Compound, Symmetry, Case, Theory, Remark, Result
La2ZnBi4, P-4m2, -, PBEsol with the coupling to phonons, -, Sommerfeld constant γ 7.92 mJ/(mol K²)
MoPt, P4/mmm, -, DFT (r2SCAN), -, DOS(E_F) (with SOC) 0.56 per eV per atom
Ba3MgSb2O9, P-3m1, -, DFT (r2SCAN), -, computed minimum vertical gap between the valence and conduction bands 1.63 eV; computed band gap with SOC 1.50 eV
ordered Mg0.75Cd0.25O, Pmn2_1, -, DFT (r2SCAN), -, main Raman peak position 379 1/cm; Raman peak area percent (strongest line) 17; Raman scattering efficiency of the most intense mode 19 ×10⁻⁹ per cm per sr; total Raman scattering efficiency 120 ×10⁻⁹ per cm per sr; isotropic average of the electronic dielectric tensor 3.28
Mn2(OH)2BrCl, P3m1, -, hybrid DFT (HSE06), -, computed minimum vertical gap between the valence and conduction bands 3.93 eV
Ba2Ta2O7, Imma, -, GW (G0W0 from r2SCAN), -, computed minimum vertical gap between the valence and conduction bands 5.21 eV; quasiparticle weight at the valence band maximum 0.76; Z(CBM) 0.80; computed band gap with SOC 4.79 eV; computed min. direct gap (incl. SOC) 5.07 eV
In0.0625Al0.5Ga0.4375N/GaN on GaN(0001), -, -, HSE06+SOC, -, conduction band lineup (second layer measured from the first layer) -0.359 eV; computed E_g(first layer) 3.799 eV; computed E_g(second layer) 3.223 eV
FrYS2, R-3m, -, r2SCAN+rVV10, -, average Bader volume per Fr atom 37.9 Å^3; average Bader volume per Y atom 14.8 Å^3; average Bader volume per S atom 32.5 Å^3
Rb2GeTeO6, R3, -, r2SCAN shifted to the HSE06 gap, -, lowest photon energy with direct absorption coefficient α_dir ≥ 1 μm⁻¹ 5.16 eV; computed absorption edge offset above E_g 0.58 eV; lowest photon energy with direct absorption coefficient α_dir ≥ 10 μm⁻¹ 5.47 eV; coefficient of direct absorption for 589 nm light 0.00 per μm; maximum theoretical PV efficiency for a 0.5-micrometer-thick absorber (direct absorption only) 0.0 %
Na2In2SiS6, Cc, -, DFT (r2SCAN), signs depend on the cell's orientation, r11 -1.65 pm/V; r53 1.15 pm/V; r31 1.03 pm/V; r51 -0.96 pm/V; r23 -0.95 pm/V; r33 0.88 pm/V
NdBr2F, R3m, -, r2SCAN+rVV10, -, minimum neodymium–fluorine bond distance d_min 2.37 Å; minimum neodymium–bromine bond distance d_min 3.07 Å
PrOI (praseodymium oxyiodide), P4/nmm, -, hybrid DFT (HSE06), 4f levels left out, computed VBM–CBM gap 4.7 eV
Ag3S2, Fdd2, -, DFT (r2SCAN), -, V_zz at the S nucleus -3.38 ×10²¹ V/m²; EFG asymmetry parameter η at the S site 0.74; S quadrupolar coupling constant C_Q (absolute value) 5.67 MHz; highest-frequency S NQR line 3.09 MHz
La6CBi3, P2_1/c, -, r2SCAN+rVV10, -, V/N 33 Å³/atom
Sm2EuBeO5, P21/c, -, DFT (r2SCAN), -, G 80.7 GPa; Young's modulus 206 GPa; Poisson ratio (ν) 0.28; crystal density 8.16 g cm⁻³; inverse volume compressibility 151 GPa; universal anisotropic index 0.17
ordered TiRhAs0.25P0.75, P-43m, -, SOGGA, -, computed minimum direct energy gap 0.799 eV
Y2Co3Al, R-3m, -, PET-OMat-S (machine-learned potential), -, ω_max(Γ) of the simulation cell 356.4 1/cm
SrZnO2, Pnma, "interstitial O, in the growth that favours it most", r2SCAN with HSE06 band edges, -, "E_f(q = +1, E_F = E_VBM) 1.91 eV; E_f(q = 0, E_F = E_VBM) 1.76 eV; E_f(q = -1, E_F = E_VBM) 4.33 eV; E_f(q = -2, E_F = E_VBM) 6.70 eV"
Rb3MnIn3Br8, R-3m, -, r2SCAN+U+rVV10, -, ΔE_hull 76 meV atom⁻¹; crystal density 3.71 g cm⁻³
Y2Fe2Ga2C, C2/m, -, DFT (r2SCAN), -, V_zz at the Y nucleus -3.18 ×10²¹ V/m²; EFG asymmetry parameter η at the Y site 0.82; V_zz at the Fe nucleus -4.73 ×10²¹ V/m²; EFG asymmetry parameter η at the Fe site 0.21; V_zz at the Ga nucleus -3.74 ×10²¹ V/m²; EFG asymmetry parameter η at the Ga site 0.15
Lu2IrCrO8, Cmmm, -, PET-OMat-S (machine-learned potential), -, lowest Γ-point phonon frequency excluding acoustic modes (imaginary reported as negative) 46.19 1/cm
AgAu4Al, Cmmm, -, DFT (r2SCAN), -, DOS(E_F) (with SOC) 0.30 per eV per atom
CsBa2PuO6, P2_1/c, -, DFT (r2SCAN), -, magnetic moment on the plutonium atom 1.17 μB
LaBi3Se6, P2_1/m, "antisite La on the Bi sublattice (LaBi), site 2e at 0.97 0.25 0.69, in the growth that favours it most", r2SCAN+rVV10 with HSE06 band edges, -, "E_f(q = +2, E_F = E_VBM) 0.25 eV; E_f(q = 0, E_F = E_VBM) 0.07 eV"
SrZn3Al2, Cmcm, -, DFT (r2SCAN), -, V_zz at the Sr nucleus 2.16 ×10²¹ V/m²; EFG asymmetry parameter η at the Sr site 0.21; Sr quadrupolar coupling constant C_Q (absolute value) 15.9 MHz; highest-frequency Sr NQR line 2.65 MHz; V_zz at the Al nucleus 0.95 ×10²¹ V/m²; EFG asymmetry parameter η at the Al site 0.07
Hf2ZrSe3Te3, P3m1, on the lattice of Hf2TiSe3Te3, rev-vdW-DF2, -, computed VBM–CBM gap 0.0 eV
Cu3Zn4Ga, Pmma, -, DFT (r2SCAN), -, R at λ = 450 nm 75 %; R at λ = 550 nm 70 %; R at λ = 633 nm 68 %; R at λ = 650 nm 68 %
Nb2Pt9Cu, P4/mmm, -, DFT (r2SCAN), -, Bader partial charge averaged over Nb sites 1.74 e; Bader partial charge averaged over Pt sites -0.43 e; Bader partial charge averaged over Cu sites 0.42 e
Sc2Rh5CuB2, P4/mbm, -, DFT (r2SCAN), -, interband ε_2 at 0.5 eV 62; interband ε_2 at 0.75 eV 31; interband ε_2 at 1 eV 14; interband ε_2 at 1.25 eV 21; interband ε_2 at 1.5 eV 32; interband ε_2 at 2 eV 23
hexagonal potassium hexafluorogermanate, P6_3mc, -, DFT (r2SCAN), -, "constant-volume specific heat (Cv, 298 K) 0.711 J g⁻¹ K⁻¹"
SrMn2C2, I4/mmm, -, optB88-vdW, doubtful: it relaxed to a cell whose proportions differ from the given one's by over 8%, magnetic moment 0.4 μB per atom
YVFe10Co, Imm2, -, DFT (r2SCAN), -, "unscreened plasma frequency 3.21 eV; root-mean-square Fermi velocity 3.23 ×10⁵ m/s; ρ_0λ product 19.1 ×10⁻¹⁶ Ω m²; ħω_p,min 2.98 eV; maximum plasma frequency 3.50 eV; resistivity scaling figure of merit ρλ for the best axis 17.2 ×10⁻¹⁶ Ω m²"